Q: What does rVV10 give for a 2D sheet of PbZnSeTe (two layers, turned 180°, Se over Te)?
A: The bilayer binding energy is 0.215 J/m².